Computed values

derived from G₀W₀@r2SCAN gives LuCdCI (P-3m1) (start: r²SCAN) a computed absolute difference between the G0W0 band gap and 2.3 eV of 0.17 eV.